Simulation summary

With HSE06, we obtain for RbFe2S3 (rubidium iron sulfide) (Cmcm, #63) a calculated direct band gap of 2.49 eV.
With r2SCAN+rVV10, we obtain for RbTlF2 (rubidium thallium fluoride) (Amm2, #38) ((1+1) SL) a calculated density of 6.229 g/cm³, an avg. NN distance rNN of 2.562 Å, a cell parameter a of 3.989 Å, a lattice constant b of 3.698 Å, a c lattice constant of 11.85 Å and an average bond length from Tl to its 5 closest atoms of 2.661 Å.
Calculations on AmIBr (Pnma, #62) with r2SCAN+rVV10 yield an Am local moment of 6.68 μB and an I local moment of -0.03 μB.
With MN12-SX, we obtain for ordered Mg0.25Hg0.25Zn0.5Te (Amm2, #38) (-2% (010) biaxial strain) a calculated smallest direct gap of 1.378 eV.
With PET-OMat-S (machine-learned potential), we obtain for ordered Cu2Si0.5Ge0.5Te3 (Cm, #8) a frequency of the lowest Γ-point optical mode (negative values denote imaginary frequencies) of 37.22 cm^-1.
With Boltzmann equation in r2SCAN, we obtain for AgCuCdSiTe4 (I-4, #82) a coherence fraction κC/(κP + κC) at 300 K from r2SCAN BTE calculations of 3.77 %, a ratio of maximum to minimum directional lattice thermal conductivity at 300 K from the Boltzmann transport equation with the r2SCAN functional of 1.17, a lattice thermal conductivity along the least conductive direction at 300 K (BTE, r2SCAN) of 1.89 W/m·K, a mean relative spectral width of the phonon modes at 300 K from Boltzmann transport theory at the r²SCAN level of 2.84 % and a direction-averaged lattice contribution to the thermal conductivity at 300 K from Boltzmann transport theory at the r2SCAN level of 2.10 W/m·K.
With r2SCAN, we obtain for GdFeO3-type bismuth manganite a nearest-neighbour bond length d(Mn–O) of 2.01 Å and a nearest-neighbour bond length d(Bi–O) of 2.31 Å.
With r2SCAN, we obtain for TiVGeC (P63mc, #186) a calculated E_gap of 0.00 eV.
Calculations on SrZnB2O5 (C2) with r2SCAN yield an elastic constant C44 of 14.6 GPa, an elastic constant C55 of 40.8 GPa, an elastic constant C66 of 40.9 GPa, an elastic constant C15 of -25.6 GPa, an elastic constant C25 of 11.3 GPa and an elastic constant C35 of 9.2 GPa.
Calculations on Li4ZnN2 (R-3m) with PBEsol yield a ΔHf of -0.45 eV atom⁻¹.
With EAM (force field), we obtain for the (010) surface of intermetallic Ti3MoPt (Cmcm, #63) (7.9 Å thick film) a surface energy per unit area of 1.51 J m⁻².
With r2SCAN + SOC, we obtain for holes in Ca2NF (Fd-3m) (remark: The holes are so heavy that they may hop rather than move in bands, which the calculation assumes) a largest ratio of power factor to scattering time at 300 K of 27 ×10¹⁰ W/(m K² s), a largest ratio of power factor to scattering time at 600 K of 28 ×10¹⁰ W/(m K² s) and a largest ratio of power factor to scattering time at 900 K of 27 ×10¹⁰ W/(m K² s).
With DD-RSH-CAM, we obtain for scandium aluminate (ScAlO3) (R-3, #148) (at the lattice parameters of GaAlO3) a calculated smallest direct gap of 8.757 eV.
Calculations on intermetallic AuZn2 (Cmcm, #63) with r2SCAN yield a plasma frequency of 8.20 eV, an rms band velocity at the Fermi level of 12.9 ×10⁵ m/s, a product of resistivity and mean free path of 9.63 ×10⁻¹⁶ Ω m², a lowest Drude plasma frequency of 7.64 eV, a maximum plasma frequency of 8.66 eV and a ρλ along the most favorable axis of 8.76 ×10⁻¹⁶ Ω m².
With r2SCAN, we obtain for intermetallic NiGa2 (I4/mmm, #139) a small-sphere absorption in water over the 400–700 nm range of 16 μm²/μm³ and a small-sphere absorption in water over the 700–1350 nm range of 6.1 μm²/μm³.
Calculations on hexagonal Li3Sb (P63/mmc) with HSE06 yield a clamped-ion dielectric permittivity ε(∞) of 7.28, a refractive index (RI) of 2.70, a Δn of 0.054, a normal-incidence reflectance below the band gap of 0.211 and an αel of 12.8 Å³ per formula unit.
With r2SCAN, we obtain for Sr5CaZn4 (P4/mmm) a width of the energy range where the principal components of Re ε differ in sign of 0.00 eV and an average interband contribution to Im(ε) in the 800–2500 nm range of 29.
Calculations on intermetallic ScMg2Pt9 (P4/mmm, #123) with r2SCAN yield a reflectance (λ = 450 nm) of 69 %, a reflectance (λ = 550 nm) of 59 %, a reflectance (λ = 633 nm) of 54 % and a reflectance (λ = 650 nm) of 55 %.
With BLYP, we obtain for intermetallic Ni7Au2 (P-62m, #189) a total magnetic moment per atom of 0.47 μB/atom.
Calculations on Sr3Al2Si2 (strontium aluminum silicide) (Immm, #71) with HSE06 + SOC yield an intrinsic Seebeck coefficient at 300 K of -2 uV/K, an intrinsic Seebeck coefficient at 600 K of -4 uV/K and an intrinsic Seebeck coefficient at 900 K of -7 uV/K.
Calculations on SrCrOsO6 (strontium chromium osmium oxide) (P312, #149) with HSE06 yield a calculated E_gap of 1.04 eV.
Calculations on a RuZn3/AlN(000-1) Schottky junction with r2SCAN with HSE06 band edges (remark: this method failed its lab check) yield an n-SBH of 3.35 eV and a p-SBH of 2.26 eV.
Calculations on YPt6Ga4 (P-6m2) with r2SCAN yield a calculated E_gap of 0.00 eV.
Calculations on Bi7Zn16AlV8O48 (P1, #1) with HSE06 yield a calculated Eg^SOC of 3.89 eV.
With HSE06, we obtain for the (110) surface of Nb2VO6 (P42/mnm) (ending in 3 O over Nb4V2O6, from the bulk band edges) a surface electron affinity (EA) of 4.01 eV.
With r2SCAN, we obtain for Ca2Au3Ga (Pmm2) an average Ca Bader charge of 1.45 e, an average Au Bader charge of -0.97 e and an average Ga Bader charge of 0.01 e.
With r2SCAN+rVV10 with HSE06 band edges, we obtain for the hexagonal NiSb(10-10)/zinc-blende AlSb(110) interface (remark: this method failed a lab check: a barrier's change between two metals on one substrate) an n-SBH of 1.03 eV and a p-SBH of 0.520 eV.
Calculations on SrCaLaBiO6 (P21) with an optimally tuned hybrid with spin-orbit coupling yield a calculated E_gap of 4.65 eV.
With HSE06, we obtain for AgScS2 (silver scandium sulfide) (R3m, #160) a calculated direct band gap of 3.03 eV and a calculated Eg^SOC of 2.19 eV.
Calculations on the (100) surface of TiIrGe (titanium iridium germanide) (Pnma, #62) with r2SCAN yield a vacuum work function of 3.56 eV.
With HSE06, we obtain for InB3N4 (Cm, #8) (+0.5% (001) biaxial strain) a calculated smallest direct gap of 1.956 eV.
With r2SCAN+U, we obtain for La2NiCoO6 (lanthanum nickel cobalt oxide) (P21/c, #14) an electron m* (∥ b) of 0.74 m₀, an effective mass mn* for electrons 4° away from the a axis of 0.91 m₀ and an electron effective mass at 4° from the normal to the ab plane of 2.0 m₀.